DFT results

SrZn2P2 in P-3m1, under 12 GPa / vdW-DF-C09 / hole mass (harmonic mean over directions) 0.205 m_e
CaZnGeO4 in Pnma, point defect Co_Ca / the study of a defect (r²SCAN, against HSE06's band edges) / defect's formation energy in mid-gap, under the growth that favours it 0.78 eV
SrScPd2Al in I-4m2 / r²SCAN / field gradient Vzz (Al) 0.57 ×10²¹ V/m² / field gradient's asymmetry (Al) 0.00 / quadrupole coupling size (Al) 2.02 MHz / highest NQR line (Al) 0.607 MHz
D019 Ni3In / r²SCAN / rms displacement at 298 K (Ni, c) 0.072 Å / rms displacement at 298 K (Ni, perpendicular to c) 0.082 Å / rms displacement at 298 K (In, c) 0.074 Å / rms displacement at 298 K (In, perpendicular to c) 0.071 Å
glassy ITZO (Sn:In:Zn = 42:37:21) / r²SCAN+rVV10 (remark: a learned potential made the glass; this method failed its lab check; its conductivities tend to be low) / Allen-Feldman thermal conductivity at 300 K 0.791 W/(m K) / thermal diffusivity at 300 K 0.314 mm²/s
MgB2C2 in Cmce, point defect Li_Mg, Wyckoff site 8f, x = 0, y = 0.22, z = 0.49, optimal growth conditions for forming this defect / r²SCAN with HSE06 band edges / formation energy with Fermi level in mid gap 0.51 eV
Mg6IrBi2 in P-62m / r²SCAN / calculated band gap 0.00 eV
HfTcSb in I4/mmm / r²SCAN / formation energy -0.48 eV/atom
Cs2TlTeSe in P21/m / r²SCAN+rVV10 / reflectance (450 nm) 21 % / reflectance (550 nm) 19 % / reflectance (633 nm) 16 % / reflectance (650 nm) 16 %
IrO3 in R-3c, (10-14) surface / r²SCAN / work function 6.99 eV
ZrGeO4 in Cmmm / SevenNet-0 (machine-learned potential) / bulk modulus 196 GPa; vs expt.: ZrGeO4 (I41/a): bulk modulus = 238 GPa
C6H12Se2 in P-1 / HSE06+D3(BJ) (remark: doubtful) / hole mass (harmonic mean over directions) 4.632 m_e
Sb(BF4)F4 in P2_1/c / r²SCAN+rVV10 / formation energy -2.64 eV/atom
Y2CuSe in Cmcm / r²SCAN / field gradient Vzz (Cu) -4.84 ×10²¹ V/m² / field gradient's asymmetry (Cu) 0.52 / quadrupole coupling size (Cu) 25.7 MHz / highest NQR line (Cu) 13.4 MHz / field gradient Vzz (Se) 1.05 ×10²¹ V/m² / field gradient's asymmetry (Se) 0.26
Zn2BeWN4 in Pmn2_1 / r²SCAN / electron mass (along b) 1.3 m_e / electron mass (along c) 2.7 m_e / electron mass (along a) 3.5 m_e
monoclinic Sm2O3 / rev-vdW-DF2 / formation energy -3.59 eV/atom; vs expt.: formation enthalpy = -1833.4 kJ/mol (B, 298 K)
MgCdPbHgSe4 in I-4, at 1.5 GPa / HSE06 / calculated smallest direct gap 2.353 eV
Ba2Zn2P2O in C2/m / r²SCAN / rms displacement at 298 K (P, a) 0.092 Å / rms displacement at 298 K (P, b) 0.084 Å / rms displacement at 298 K (P, c) 0.093 Å / rms displacement at 298 K (O, a) 0.084 Å / rms displacement at 298 K (O, b) 0.109 Å / rms displacement at 298 K (O, c) 0.109 Å
sulvanite-type Cu3TaS4 / r²SCAN / energy above hull 0.0 meV/atom / cohesive energy 4.65 eV/atom / density 5.01 g/cm³ / formation energy with spin-orbit coupling -0.720 eV/atom
NbI5 in P-1 / rVV10 / formation energy -0.43 eV/atom; vs expt.: NbI5 (phase not stated): formation enthalpy = -268.6 kJ/mol (298 K)
AgCu3Al3 in I4mm / MACE-MPA-0 (machine-learned potential) (remark: without LO-TO splitting) / highest zone-center phonon frequency 310 cm-1
Mg2C in Fm-3m, interstitial Li / r²SCAN with HSE06 band edges / transition level above valence band (+1/0) 1.38 eV / transition level below conduction band (+1/0) 0.02 eV
cubic CoSi2(110)/β-Mg2V2O7(001) Schottky contact / r²SCAN+rVV10 with HSE06 band edges (remark: this method failed a lab check: a barrier's change between two metals on one substrate) / electron barrier 0.56 eV / hole barrier 3.66 eV
CeTiV2O6 in P1 / r²SCAN+U shifted to the HSE06 gap / refractive index at long wavelengths 2.33 / electronic permittivity 5.42 / refractive index at 589 nm 2.62 / birefringence at long wavelengths 0.173 / birefringence at 589 nm 0.417 / onset of direct absorption at 1 per μm 2.06 eV
ordered Mg0.5Cd0.5S0.75Se0.25 in Cmm2 / LDA / formation energy -1.05 eV/atom
ZnInAsSe in R3m / r²SCAN+rVV10 / vibrational free energy (50 K) 26 meV/atom / vibrational free energy (100 K) 21 meV/atom / vibrational free energy (298 K) -37 meV/atom / vibrational free energy (600 K) -186 meV/atom / vibrational free energy (1000 K) -443 meV/atom
TiTa2Rh9 in P4/mmm / r²SCAN / states at the Fermi level per eV per atom of its element (Ti 3d) 0.34 / states at the Fermi level per eV per atom of its element (Ta 5d) 0.25 / states at the Fermi level per eV per atom of its element (Rh 4d) 0.50
MgAu5Ga in P4/mmm / r²SCAN (remark: metallic, and in good metals electrons carry most of the heat) / bulk over shear modulus 5.04 / longitudinal sound speed 3.27 km/s / transverse sound speed 1.29 km/s / mean sound speed 1.47 km/s / Debye temperature 167 K / minimum lattice thermal conductivity 0.48 W/(m K)
Ca2TaWN5 in Cmc2_1, T = 600 K / r²SCAN / frequency below which heat is carried in 100 nm grains (50%) 87 cm-1 / frequency below which heat is carried in 100 nm grains (90%) 296 cm-1
hexagonal MnSb / r²SCAN + SOC / magnetic anisotropy constant -0.23 MJ/m³ / magnetic anisotropy energy -0.063 meV per magnetic atom / spin magnetisation 1.00 T; vs expt.: saturation magnetisation = 0.892 T (hexagonal)
half-Heusler ZrPtSn / r²SCAN / volume 21.6 Å³/atom
half-Heusler TiCoAs / r²SCAN / mean phonon frequency (Ti) 259 cm-1 / mean phonon frequency (Co) 239 cm-1 / mean phonon frequency (As) 207 cm-1